Simulation summary

| Formula | Space group | System | Functional | Remark | Result |
|---|---|---|---|---|---|
| MoF3 | R-3c | - | r2SCAN+U and HSE06 | - | static dielectric constant 5 |
| rhombohedral Sc₃CrO₆ | #148 | - | hybrid DFT (HSE06) | - | electronic permittivity 4.13; refractive index 2.03; birefringence 0.021; reflectance below the gap 0.116; electronic polarisability 13.8 Å³ per formula unit |
| non-crystalline Ge₂₂Sb₂₂Te₃₂Se₂₄ (at.%) | - | - | r2SCAN+rVV10 | a learned potential made the glass; this method failed its lab check; its conductivities tend to be low | Allen-Feldman thermal conductivity (600 K) 0.150 W/(m K) |
| Ca3MgTe4 | P4/mmm | - | r2SCAN+rVV10 | without LO-TO splitting | highest zone-center phonon frequency 197 cm-1 |
| MgGa4O7 | C2/c | - | DFT (r2SCAN) | - | highest mode slope 5.3 cm-1/GPa; highest mode Gruneisen parameter 0.83; least Gruneisen parameter of modes from 50 cm-1 -4.6; bulk modulus 126 GPa |
| orthorhombic ZrReSi₂ | #55 | - | DFT (r2SCAN) | - | electrons per atom (filled shells, Zr 4d) 3.2; band centre from the Fermi level (filled shells, Zr 4d) -2.90 eV; electrons per atom (filled shells, Re 5d) 6.2; band centre from the Fermi level (filled shells, Re 5d) -3.18 eV; electrons per atom (filled shells, Si 3p) 2.8; band centre from the Fermi level (filled shells, Si 3p) -4.08 eV |
| GeSi7 | P-43m | at 600 K | DFT (r2SCAN) | - | lattice thermal conductivity 30 W/(m K); isotopically pure lattice thermal conductivity 32 W/(m K); lattice thermal conductivity in 100 nm grains 14 W/(m K); lattice thermal diffusivity 16 mm²/s; isochoric heat capacity 1.91 MJ/(m³ K); heat capacity weighted anharmonic linewidth percent of frequency 0.71 |
| NbBO₄(100)/Nb₂Se₉(010) | - | - | r2SCAN+rVV10 | - | work of separation 0.861 J/m²; shortest distance across 1.99 Å; interface dipole 0.709 eV |
| cubic BaSrCa₄ | #216 | - | DFT (r2SCAN) | - | log moment slope with log volume -0.02; hydrostatic bulk modulus 14.8 GPa |
| orthorhombic NaBC₄O₈ | #63 | - | DFT (r2SCAN) | without LO-TO splitting | highest zone-center phonon frequency 1838 cm-1 |
| monoclinic Pb₃Cr₂(PO₄)₄ | #14 | - | r2SCAN+U | - | electrons per atom (filled shells, P 3p) 1.0; band centre from the valence band top (filled shells, P 3p) -5.57 eV; electrons per atom (filled shells, O 2p) 5.0; band centre from the valence band top (filled shells, O 2p) -3.39 eV |
| hexagonal TiNi₃Ge₂ | #194 | uniaxially strained by -0.8% along [0001] | DFT (r2SCAN) | - | volume 13 Å³/atom |
| orthorhombic Ta₂C | #60 | - | r2SCAN, for the best-conducting or the mean polarisation | above a zero of ε1 at 0.86 eV that is too damped to count | energy of the lowest plasmon for the best-conducting or the mean polarisation 22.47 eV |
| rhombohedral BaCaPdAu | #160 | - | DFT (r2SCAN) | - | field gradient Vzz (Ba) -4.41 ×10²¹ V/m²; field gradient's asymmetry (Ba) 0.00; quadrupole coupling size (Ba) 25.2 MHz; highest NQR line (Ba) 12.6 MHz; field gradient Vzz (Ca) 4.75 ×10²¹ V/m²; field gradient's asymmetry (Ca) 0.00 |
| hexagonal Sc₃Ni₁₁Si₄ | #194 | - | DFT (r2SCAN) | - | volume 12 Å³/atom |
| cubic BaMoO₃ | - | (001) biaxial strain, ε = +2.4% | hybrid DFT (HSE06) | - | lowest optical phonon at the zone centre (negative if imaginary) 132.5 cm⁻¹ |
| KFeF6 | R-3 | - | vdW-DF-cx | doubtful: it includes the strain energy of another functional's geometry | formation energy -2.4 eV/atom |
| La2In | Pnma | - | DFT (r2SCAN) | - | hydrostatic bulk modulus 36.9 GPa |
| ScSi deposited on H-terminated diamond(111) | - | - | r2SCAN with HSE06 band edges | this method failed its lab check | electron barrier 4.42 eV; hole barrier 0.88 eV |
| WMoC2 | Imm2 | - | DFT (r2SCAN) | - | colour CIELAB (L*) 75; colour CIELAB (a*) 2; colour CIELAB (b*) -1; colour CIELAB (C*) 2 |
| monoclinic Pm₃OSF₅ | #6 | - | DFT (r2SCAN) | - | volume 15 Å³/atom |
| monoclinic Mg₃Lu₂ScN₃O₃ | #12 | - | DFT (PBEsol) | - | bulk modulus 172 GPa |
| orthorhombic Y₃Pd₂Sn₃ | #63 | - | DFT (r2SCAN) | - | states at the Fermi level 0.31 per eV per atom |
| orthorhombic TlScP₂S₆ | #43 | - | r2SCAN+rVV10 | elastically unstable | elastic constant (C11) 14.9 GPa; elastic constant (C12) 12.0 GPa; elastic constant (C13) 20.3 GPa; elastic constant (C22) 21.8 GPa; elastic constant (C23) 14.5 GPa; elastic constant (C33) 58.4 GPa |